Computed values

According to r²SCAN, HfIr (P2$_{1}$/m) has an energy above the hull (EAH) of 50 meV atom⁻¹, an atomisation energy per atom of 7.75 eV/atom, a density of states at the Fermi level of 0.42 per eV per atom, an unenhanced Sommerfeld coefficient γ of 1.98 mJ/(mol K²), a ρ of 17.45 g cm⁻³ and a formation energy with SOC of -1.001 eV/atom. Experiment gives HfIr (phase not stated) a formation enthalpy of -196.1 kJ/mol (crystal structure not reported).
According to r²SCAN, C15 ZrZn$_{2}$ (Fd$\bar{3}$m) has an energy above the hull (EAH) of 0.0 meV atom⁻¹, an atomisation energy per atom of 3.25 eV/atom, a density of states at the Fermi level of 0.44 per eV per atom, an unenhanced Sommerfeld coefficient γ of 3.09 mJ/(mol K²) and a ρ of 7.41 g cm⁻³. Experimentally, ZrZn2 (Fd-3m) has a Sommerfeld coefficient of 38.1 mJ/(mol K²) (cubic Laves phase (MgCu2 type), zero field, heat-pulse calorimetry) and a density of 7.16 g/cm³ (cubic).